| formula | symmetry | functional | result |
|---|---|---|---|
| Ta3Nb2Mo | Cmmm | GGA-PBEsol | cell volume (Z = 2) 205.7 Å³; volume per atom 17.14 Å³ |
| Al2GaAs2Sb | Imm2, no. 44 | GGA-PBEsol | unit cell volume (Z = 2) 297.1 Å³ |
| C4H12CuN10O2 | P2_1/c, no. 14 | r2SCAN+rVV10 | cell volume 507.5 Å³; number of formula units Z 2 |
| ScAlO3 | C2/m | rigid-ion Morse (force field) | unit cell volume (Z = 4) 218.0 Å³ |
| CdSrC2N4 | Cmcm, no. 63 | SevenNet-0 (machine-learned potential) | conventional cell volume 538.5 Å³; number of formula units Z 4 |
| C11H14N2O | C2/c, no. 15 | r2SCAN+rVV10 | cell volume (Z = 4) 996.8 Å³ |
| 3R-molybdenum disulfide | R3m, no. 160 | rev-vdW-DF2 | unit cell volume (hexagonal axes, 9 atoms) 160.0 Å³ |
| Si2CGe | R3m | DFT-LDA | cell volume V (hexagonal axes, Z = 3) 173.2 Å³ |